Simulation summary

maricite NaFePO4
functional: HSE
calculated band gap Eg: 4.2 eV

potassium lanthanum chromium oxide (KLaCr2O8) (P21/c)
functional: HSE
calculated band gap Eg: 4.1 eV

yttrium scandium gold germanide (YScAu2Ge2) (P3m1), (11-20)-oriented surface, film thickness 4.4 Å
functional: HSE
remark: doubtful
calculated band gap Eg: 0.2 eV

strontium gold germanide (SrAu6Ge2) (P4/mmm)
functional: HSE
calculated band gap Eg: 0.0 eV

HfSiO4 (I41/amd), (110) biaxial strain, ε = +1%
functional: r2SCAN0
calculated band gap Eg: 8.4 eV
experiment: unstrained HfSiO4 (amorphous): band gap 6.0 eV

HgZnSeTe (P3m1)
functional: HSE
calculated band gap Eg: 0.2 eV

TaW2S4Se2 (P3m1), (0001) biaxial strain, ε = +1.5%
functional: HSE06+D3(BJ)
calculated band gap Eg: 0.0 eV

NaCrVCl6 (P-31c)
functional: HSE
calculated band gap Eg: 2.0 eV

YRe2SiC (Cmcm)
functional: r²SCAN
calculated band gap Eg: 0.0 eV

molybdenum cobalt zinc germanide (Mo3Co4ZnGe4) (I-42m)
functional: r2SCAN+rVV10
calculated band gap Eg: 0.2 eV

β-ZrNBr
functional: HSE
calculated band gap Eg: 2.4 eV

Cu2InAlO4 (P2/c)
functional: r²SCAN
calculated band gap Eg: 1.3 eV